{"formula": "LaYSe3", "sg": "Pnma, orthorhombic", "xc": "r2SCAN+rVV10", "isochoric heat capacity (50 K) [J/(mol K)]": 47.5, "isochoric heat capacity (100 K) [J/(mol K)]": 92.5, "isochoric heat capacity (200 K) [J/(mol K)]": 115.0, "isochoric heat capacity (298 K) [J/(mol K)]": 120.5, "isochoric heat capacity (600 K) [J/(mol K)]": 123.5, "isochoric heat capacity (1000 K) [J/(mol K)]": 124.5}
{"formula": "Ta4FeAl", "sg": "P4/mcc, tetragonal", "xc": "r²SCAN", "energy above hull [meV/atom]": 79, "cohesive energy [eV/atom]": 6.79, "states at Fermi level [per eV per atom]": 0.67, "unenhanced Sommerfeld coefficient [mJ/(mol K²)]": 9.54, "density [g/cm³]": 13.47, "formation energy with spin-orbit coupling [eV/atom]": -0.118}
{"formula": "Zr2Co3Ni4", "sg": "Fmmm, orthorhombic", "xc": "r²SCAN", "energy above hull [meV/atom]": 14, "cohesive energy [eV/atom]": 5.23, "states at Fermi level [per eV per atom]": 0.61, "unenhanced Sommerfeld coefficient [mJ/(mol K²)]": 12.96, "density [g/cm³]": 8.55}
{"formula": "Ta2Nb3VN6", "sg": "P-6m2, hexagonal", "xc": "PBEsol+DMFT", "electronic heat capacity coefficient γ [mJ/(mol K²)]": 9.52}
{"formula": "Mo6IrPt", "sg": "Pm-3", "xc": "PBEsol", "mean linear thermal expansion coefficient at 300 K [10⁻⁶/K]": 6.799, "mean Grüneisen parameter at 300 K": 2.270, "heat capacity at constant pressure at 300 K [J/(mol K)]": 198.08, "entropy at 298.15 K [J/(mol K)]": 281.28}
{"formula": "Zr2PdSb", "sg": "P21/m, monoclinic", "xc": "r²SCAN", "energy above hull [meV/atom]": 93, "cohesive energy [eV/atom]": 5.24, "states at Fermi level [per eV per atom]": 0.65, "unenhanced Sommerfeld coefficient [mJ/(mol K²)]": 6.16, "density [g/cm³]": 8.04, "formation energy with spin-orbit coupling [eV/atom]": -0.731}
{"formula": "Ag2BeSiSe4", "sg": "I-4", "xc": "r2SCAN+rVV10, harmonic, at constant volume", "harmonic heat capacity at 298 K by r2SCAN [J/(mol K)]": 179.2}
{"formula": "double perovskite strontium aluminum tantalate (Sr2AlTaO6)", "xc": "r²SCAN", "vibrational entropy (50 K) [J/(mol K)]": 12, "vibrational entropy (100 K) [J/(mol K)]": 51, "vibrational entropy (200 K) [J/(mol K)]": 134, "vibrational entropy (298 K) [J/(mol K)]": 203, "vibrational entropy (600 K) [J/(mol K)]": 354, "vibrational entropy (1000 K) [J/(mol K)]": 475}
{"formula": "KH2C10O8S4", "sg": "P-1, triclinic", "xc": "r²SCAN", "isochoric heat capacity (50 K) [J/(mol K)]": 90, "isochoric heat capacity (100 K) [J/(mol K)]": 168, "isochoric heat capacity (200 K) [J/(mol K)]": 270, "isochoric heat capacity (298 K) [J/(mol K)]": 342, "isochoric heat capacity (600 K) [J/(mol K)]": 482, "isochoric heat capacity (1000 K) [J/(mol K)]": 558}
{"formula": "Ag2Ga alloyed with Pb at 4 of 9 Ga positions", "xc": "r²SCAN", "remark": "it fails the test of stability", "volume change on forming from the elements [%]": -3.33, "heat of formation [eV/atom]": 0.0742, "energy above competing phases [eV/atom]": 0.080}
{"formula": "CoIr2Pt", "sg": "P4mm, tetragonal", "xc": "r²SCAN", "energy above hull [meV/atom]": 86, "cohesive energy [eV/atom]": 6.15, "states at Fermi level [per eV per atom]": 1.01, "unenhanced Sommerfeld coefficient [mJ/(mol K²)]": 9.52, "density [g/cm³]": 19.26, "formation energy with spin-orbit coupling [eV/atom]": 0.016}
{"formula": "LuNi4Cd", "sg": "F-43m, cubic", "xc": "PBEsol+DMFT", "electronic heat capacity coefficient γ [mJ/(mol K²)]": 15.306}
{"formula": "CaAu3Al7", "sg": "R-3c, rhombohedral", "xc": "r²SCAN", "vibrational entropy (50 K) [J/(mol K)]": 31, "vibrational entropy (100 K) [J/(mol K)]": 103, "vibrational entropy (200 K) [J/(mol K)]": 238, "vibrational entropy (298 K) [J/(mol K)]": 333, "vibrational entropy (600 K) [J/(mol K)]": 517, "vibrational entropy (1000 K) [J/(mol K)]": 654}
{"formula": "TiCrRu5Ir", "sg": "Amm2, orthorhombic", "case": "at 16 GPa", "xc": "PBEsol+DMFT", "electronic heat capacity coefficient γ [mJ/(mol K²)]": 21.280}
{"formula": "Cu3Si", "sg": "I4/mmm", "xc": "r²SCAN", "energy above hull [meV/atom]": 35, "cohesive energy [eV/atom]": 4.13, "states at Fermi level [per eV per atom]": 0.23, "unenhanced Sommerfeld coefficient [mJ/(mol K²)]": 2.16, "density [g/cm³]": 7.83}
{"formula": "RbEr2Cu3S5", "sg": "Cmcm, orthorhombic", "xc": "r²SCAN", "vibrational entropy (50 K) [J/(mol K)]": 54, "vibrational entropy (100 K) [J/(mol K)]": 146, "vibrational entropy (200 K) [J/(mol K)]": 292, "vibrational entropy (298 K) [J/(mol K)]": 390, "vibrational entropy (600 K) [J/(mol K)]": 575, "vibrational entropy (1000 K) [J/(mol K)]": 714}
{"formula": "Al2B24C", "sg": "Pnn2, orthorhombic", "xc": "r²SCAN", "energy above hull [meV/atom]": 57, "cohesive energy [eV/atom]": 6.05, "states at Fermi level [per eV per atom]": 0.16, "unenhanced Sommerfeld coefficient [mJ/(mol K²)]": 10.3, "density [g/cm³]": 2.69}
{"formula": "La3Ni2Ag2Si4", "sg": "Immm, orthorhombic", "xc": "r²SCAN", "energy above hull [meV/atom]": 41, "cohesive energy [eV/atom]": 4.80, "states at Fermi level [per eV per atom]": 0.66, "unenhanced Sommerfeld coefficient [mJ/(mol K²)]": 17.3, "density [g/cm³]": 6.46}
{"formula": "RhSbS4", "sg": "C2/m", "xc": "r2SCAN+rVV10", "isochoric heat capacity (50 K) [J/(mol K)]": 21.6, "isochoric heat capacity (100 K) [J/(mol K)]": 63.6, "isochoric heat capacity (200 K) [J/(mol K)]": 115.2, "isochoric heat capacity (298 K) [J/(mol K)]": 132.0, "isochoric heat capacity (600 K) [J/(mol K)]": 145.2, "isochoric heat capacity (1000 K) [J/(mol K)]": 148.2}
{"formula": "Fe2CoPt6", "sg": "Fmmm, orthorhombic", "xc": "r²SCAN", "energy above hull [meV/atom]": 0.0, "cohesive energy [eV/atom]": 5.64, "states at Fermi level [per eV per atom]": 0.45, "unenhanced Sommerfeld coefficient [mJ/(mol K²)]": 9.54, "density [g/cm³]": 17.31, "formation energy with spin-orbit coupling [eV/atom]": -0.267}
{"formula": "YCoB4", "sg": "Pbam, orthorhombic", "xc": "r²SCAN", "energy above hull [meV/atom]": 0.0, "cohesive energy [eV/atom]": 6.20, "states at Fermi level [per eV per atom]": 0.06, "unenhanced Sommerfeld coefficient [mJ/(mol K²)]": 0.90, "density [g/cm³]": 5.56}
{"formula": "Zr3Cu4Ge2", "sg": "P-62m", "xc": "r²SCAN", "vibrational entropy (50 K) [J/(mol K)]": 19.8, "vibrational entropy (100 K) [J/(mol K)]": 87.3, "vibrational entropy (200 K) [J/(mol K)]": 206.1, "vibrational entropy (298 K) [J/(mol K)]": 288.0, "vibrational entropy (600 K) [J/(mol K)]": 440.1, "vibrational entropy (1000 K) [J/(mol K)]": 553.5}
{"formula": "Ni2CuBi4", "sg": "Cmcm, orthorhombic", "xc": "r2SCAN+rVV10", "energy above hull [meV/atom]": 3, "cohesive energy [eV/atom]": 3.45, "states at Fermi level [per eV per atom]": 0.36, "unenhanced Sommerfeld coefficient [mJ/(mol K²)]": 5.88, "density [g/cm³]": 10.62, "formation energy with spin-orbit coupling [eV/atom]": 0.047}
{"formula": "cobalt(II) antimonate (CoSb2O6)", "sg": "P42/mnm, tetragonal", "xc": "r2SCAN+U", "vibrational entropy (50 K) [J/(mol K)]": 5.4, "vibrational entropy (100 K) [J/(mol K)]": 29.7, "vibrational entropy (200 K) [J/(mol K)]": 92.7, "vibrational entropy (298 K) [J/(mol K)]": 150.3, "vibrational entropy (600 K) [J/(mol K)]": 281.7, "vibrational entropy (1000 K) [J/(mol K)]": 389.7}
{"formula": "AgNi5", "sg": "Pmmm, orthorhombic", "xc": "PBEsol+DMFT", "electronic heat capacity coefficient γ [mJ/(mol K²)]": 134.04}
{"formula": "Ni9ZnSi2", "sg": "P4/mmm", "xc": "PBEsol+DMFT", "electronic heat capacity coefficient γ [mJ/(mol K²)]": 49.34}
{"formula": "Ta2Nb2Ir5", "sg": "Immm", "xc": "PBEsol+DMFT", "electronic heat capacity coefficient γ [mJ/(mol K²)]": 11.385}
{"formula": "V6MoRh", "sg": "Cmmm, orthorhombic", "xc": "r²SCAN", "energy above hull [meV/atom]": 7, "cohesive energy [eV/atom]": 5.11, "states at Fermi level [per eV per atom]": 0.76, "unenhanced Sommerfeld coefficient [mJ/(mol K²)]": 14.32, "density [g/cm³]": 7.77}
{"formula": "TaW2B4", "sg": "Immm, orthorhombic", "xc": "r²SCAN", "energy above hull [meV/atom]": 29, "cohesive energy [eV/atom]": 7.46, "states at Fermi level [per eV per atom]": 0.29, "unenhanced Sommerfeld coefficient [mJ/(mol K²)]": 4.83, "density [g/cm³]": 14.32, "formation energy with spin-orbit coupling [eV/atom]": -0.491}
{"formula": "NaCl-type tin monoarsenide (SnAs)", "xc": "r²SCAN", "mean linear thermal expansion coefficient at 300 K [10⁻⁶/K]": 17.59, "mean Grüneisen parameter at 300 K": 2.236, "heat capacity at constant pressure at 300 K [J/(mol K)]": 50.96, "entropy at 298.15 K [J/(mol K)]": 85.02}
{"formula": "indium sesquiselenide (In2Se3)", "sg": "Cc, monoclinic", "experiment": "In2Se3 (α): heat capacity = 125.5 J/(mol K) (298.15 K)", "xc": "r2SCAN+rVV10", "isochoric heat capacity (50 K) [J/(mol K)]": 53.5, "isochoric heat capacity (100 K) [J/(mol K)]": 90.0, "isochoric heat capacity (200 K) [J/(mol K)]": 113.5, "isochoric heat capacity (298 K) [J/(mol K)]": 119.5, "isochoric heat capacity (600 K) [J/(mol K)]": 123.5, "isochoric heat capacity (1000 K) [J/(mol K)]": 124.0}
{"formula": "CaCrMnP2", "sg": "I-4m2", "case": "-3% biaxial strain in the (100) plane", "xc": "PBEsol+DMFT", "electronic heat capacity coefficient γ [mJ/(mol K²)]": 42.095}